Computed values

According to DFT (r2SCAN), Ga3Mg7 [C2/m] has a shear modulus of 19.8 GPa, a Young's modulus of 52.1 GPa, a Poisson ratio of 0.32, a density of 3.15 g/cm³, a hydrostatic bulk modulus of 46.9 GPa and a universal anisotropy index of 0.60.
According to DFT (r2SCAN), CuSrOSe [P63mc] has a colour CIELAB (L*) of 50, a colour CIELAB (a*) of 23, a colour CIELAB (b*) of 25 and a colour CIELAB (C*) of 34.
According to DFT (r2SCAN), a (010) slab of zirconium ditelluride (ZrTe2) [C2/m] (5.8 Å film) has a work function of 4.6 eV.
According to r²SCAN+U, FeV2P3O12 [P-1] has a mean Bader charge (Fe) of 1.58 e, a mean Bader charge (V) of 2.20 e, a mean Bader charge (P) of 3.90 e and a mean Bader charge (O) of -1.47 e.